DFT results

With MACE-MPA-0 (machine-learned potential), we obtain for Mn₅CdTe₆ (C2/m) (remark: doubtful: it relaxed to a cell whose proportions differ from the given one's by over 8%) a conventional cell volume of 608.5 Å³ and a number of atoms in the cell of 24. With r²SCAN, we obtain for Zr2CdAl (P4/mmm) a unit cell volume (4 atoms) of 80.97 Å³. Calculations on ZnV (P4/nmm) with r²SCAN yield a cell volume V of 55.24 Å³ and a number of formula units Z of 2. With r²SCAN+D3(BJ), we obtain for AlSCl (P3m1) a unit cell volume of 69.14 Å³, a number of formula units Z of 1 and a volume per atom of 23.05 Å³. With r²SCAN, we obtain for PdPt2 (I4/mmm) a volume of the unit cell (6 atoms) of 90.96 Å³ and a volume per atom of 15.16 Å³. With r²SCAN, we obtain for Ta₄Nb₃HfGe₄ (Amm2) a unit cell volume of 420.3 Å³, a number of atoms in the cell of 24 and a volume per atom of 17.51 Å³. With LDA, we obtain for Ga₈Zr (I4/mmm) a volume of the conventional unit cell of 304.5 Å³, a number of formula units Z of 2 and a volume per atom of 16.91 Å³. Calculations on Hg₂MgSe₃ (Cm) with WC yield a unit cell volume of 339.7 Å³ and a number of atoms in the cell of 12. With PBE, we obtain for BiSb₃Se₂Te₄ (Cm) a volume of the conventional unit cell of 659.4 Å³, a number of atoms in the cell of 20 and a volume per atom of 32.97 Å³. With r²SCAN, we obtain for CsKNa2Cd4P4 (I4mm) a unit-cell volume (24 atoms) of 637.4 Å³ and a volume per atom of 26.56 Å³. Calculations on ZnIr₂V (P4/mmm) with r²SCAN yield a unit cell volume (4 atoms) of 54.72 Å³ and a volume per atom of 13.68 Å³. Calculations on Nb₆O (P4₂/mnm) with r²SCAN yield a cell volume V of 232.3 Å³, a number of atoms in the cell of 14 and a volume per atom of 16.59 Å³. With PBE, we obtain for magnesium metavanadate (C2/m) a unit cell volume (Z = 2) of 248.8 Å³. Calculations on InSb₃Se₂Te₄ (R3m) with SevenNet-0+D3(BJ) (machine-learned potential) yield a volume of the conventional unit cell (hexagonal axes, Z = 3) of 876.8 Å³ and a volume per atom of 29.23 Å³. With r²SCAN, we obtain for MnFe2CoB4 (Pm) a cell volume (8 atoms) of 64.72 Å³. Calculations on germanium phosphide (C2/m) with PET-OMat-S+D3(BJ) (machine-learned potential) yield a unit cell volume of 467.5 Å³, a number of formula units Z of 12 and a volume per atom of 19.48 Å³.